With DFT-r2SCAN, we obtain for Ba4InNbO8 [Cmmm, orthorhombic] (at 300 K) a lattice thermal conductivity (a) of 3.3 W/(m K), a lattice thermal conductivity (b) of 2.7 W/(m K) and a lattice thermal conductivity (c) of 3.1 W/(m K).

Calculations on C4NbSc5 [C2/m, monoclinic] with DFT-r2SCAN yield a reflectance (450 nm) of 31 %, a reflectance (550 nm) of 42 %, a reflectance (633 nm) of 51 % and a reflectance (650 nm) of 51 %.

Calculations on lutetium sulfide [Pnma, orthorhombic] with DFT-r2SCAN yield a hole mass (harmonic mean over directions) of 0.534 m_e.

With DFT-HSE06, we obtain for a random alloy of NiMn0.25Rh0.75F6 [R-3] a calculated band gap of 2.12 eV.

Calculations on C7Mn2Y5 [Cmmm, orthorhombic] with DFT-r2SCAN yield a bulk modulus of 107 GPa.

With vdW-DF2, we obtain for C4Cr2NbTa [P2/m, monoclinic] (remark: doubtful: it includes the strain energy of another functional's geometry) a formation energy of -0.18 eV/atom.

Calculations on interstitial Zn in Ca4Ta6O19 [I23] with the study of a defect (r²SCAN, against HSE06's band edges) yield a defect's formation energy in mid-gap, under the growth that favours it of -1.16 eV and an interstitial's formation energy in mid-gap, from its element of -1.16 eV.

Calculations on Ba2N3U [Cmme, orthorhombic] with DFT-HSE06 yield a calculated band gap of 0.61 eV.

With r²SCAN+D4, we obtain for a 2D sheet of BiInSb2Se6 [Cm, monoclinic] (2 layers) an electron effective mass of 0.16 m_e.

With DFT-r2SCAN, we obtain for As6CoPd2 [Pbca, orthorhombic] a magnetic moment of 0.00 μB/atom.

With DFT-r2SCAN, we obtain for Cu3La5 [P4/mmm, tetragonal] a states at the Fermi level of 0.94 per eV per atom.

Calculations on an Y vacancy (VY) in spinel Se4Y2Zn with DFT-HSE06 (remark: further charges may be stable) yield a transition level above valence band (+3/+1) of 0.28 eV, a transition level below conduction band (+3/+1) of 0.78 eV, a transition level above valence band (+1/-3) of 0.91 eV and a transition level below conduction band (+1/-3) of 0.15 eV.

With DFT-r2SCAN, we obtain for Au3Fe [P4/mmm, tetragonal] a volume of 16.6 Å³/atom.

Calculations on GeMoZr [Pnma, orthorhombic] with DFT-r2SCAN yield a phonon energy below which half of the resistivity at 77 K lies of 18 meV.

Calculations on Ni9Pt2Cu [P4/mmm] with DFT-r2SCAN yield a formation energy of -0.04 eV/atom.

With DFT (LDA), we obtain for Cd2GeSe4 [I-42m, tetragonal] (+2.4% biaxial strain in the (001) plane) a volume of 26.6 Å³/atom.

Calculations on the (101) surface of Nd3Bi2O2 [I4/mmm] with r²SCAN+rVV10 yield a surface energy of 0.90 J/m2.

Calculations on Ag2ScZn2 [Cm, monoclinic] with DFT-r2SCAN yield a width of hyperbolic range of 0.00 eV and a mean interband ε2 from 800 to 2500 nm of 29.

Calculations on CuSe2Y [C2/m, monoclinic] with DFT (LDA) yield a formation energy of -1.26 eV/atom.

With DFT-r2SCAN, we obtain for Cu(BF4)F [P4/n] a bulk over shear modulus of 3.13, a longitudinal sound speed of 4.35 km/s, a transverse sound speed of 2.06 km/s, a mean sound speed of 2.32 km/s, a Debye temperature of 313 K and a minimum lattice thermal conductivity of 0.97 W/(m K).

With DFT-r2SCAN, we obtain for BaIrZn3 [Pm-3m] a bulk modulus of 76 GPa.

With DFT-HSE06, we obtain for magnesium telluride [P42/mnm, tetragonal] an electronic permittivity of 4.78, a refractive index of 2.19, a birefringence of 0.000, a reflectance below the gap of 0.139 and an electronic polarisability of 9.25 Å³ per formula unit.

Calculations on Al2MoTi3 [P-3m1, trigonal] (-1.5% uniaxial strain along [0001]) with DFT-PBEsol yield a volume of 15.5 Å³/atom.

With r²SCAN with HSE06's shift, we obtain for amorphous Al63Ti25La12 oxide (remark: a learned potential made the glass) a calculated Tauc gap of 4.652 eV and a refractive index at 633 nm of 1.899.

With HSE06 + spin-orbit coupling, we obtain for conduction electrons in tungsten trioxide [P212121, orthorhombic] a highest power factor over relaxation time (300 K) of 13 ×10¹⁰ W/(m K² s), a highest power factor over relaxation time (600 K) of 30 ×10¹⁰ W/(m K² s) and a highest power factor over relaxation time (900 K) of 58 ×10¹⁰ W/(m K² s).

Calculations on Mg in place of Ga at the interface of NiAl(001) on GaAs(001) (1.56×10¹⁴ per cm²) with DFT-r2SCAN (remark: a lone dopant may differ; an idealized interface; this method failed its lab check on Si and Ge) yield an electron barrier of 0.56 eV and a hole barrier of 0.40 eV.

Calculations on zinc-blende ZnSe with r²SCAN + spin-orbit coupling yield a valence split off energy of 0.37 eV, a valence spin splitting of 0.00 meV and a conduction spin splitting of 0.00 meV.

With r²SCAN+rVV10, we obtain for C8H4O4Sn [C2, monoclinic] a bulk over shear modulus of 2.05, a longitudinal sound speed of 3.38 km/s, a transverse sound speed of 1.84 km/s, a mean sound speed of 2.05 km/s, a Debye temperature of 274 K and a minimum lattice thermal conductivity of 0.79 W/(m K).

With r²SCAN + spin-orbit coupling, we obtain for p-type carriers in enargite AsCu3S4 (remark: The undoped crystal's own electrons and holes change the coefficient by 10 μV/K or more up to 10¹⁸ per cm³ at 300 K, up to 10²⁰ at 600 K and up to 10²⁰ at 900 K, and the second set's often at heavier doping and lower temperature too. Those values, of which some even have their sign reversed, hang on the gap, and on giving electrons and holes the same relaxation time. r2SCAN usually makes a gap too narrow. HSE06 gives these bands a gap of 0.94 eV) a Seebeck coefficient at 600 K (doping 1e+18 per cm³) of -84 μV/K, a Seebeck coefficient at 600 K (doping 1e+19 per cm³) of 53 μV/K, a Seebeck coefficient at 600 K (doping 1e+20 per cm³) of 254 μV/K and a Seebeck coefficient at 600 K (doping 1e+21 per cm³) of 114 μV/K.

With r²SCAN+rVV10, we obtain for PaRb3Sc3Te8 [R-3m, rhombohedral] a quadrupole coupling size (Sc) of 1.67 MHz and a highest NQR line (Sc) of 0.343 MHz.

With r²SCAN+U, we obtain for F6FeGe [P-1, triclinic] a field gradient Vzz (Fe) of 20.5 ×10²¹ V/m², a field gradient's asymmetry (Fe) of 0.08, a field gradient Vzz (Ge) of 1.78 ×10²¹ V/m², a field gradient's asymmetry (Ge) of 0.58, a quadrupole coupling size (Ge) of 8.43 MHz and a highest NQR line (Ge) of 1.37 MHz.

With DFT-HSE06, we obtain for CrCsF6Rb2 [P-1, triclinic] a sizes of the largest moments within atomic spheres (Cr) of 2.44 μB.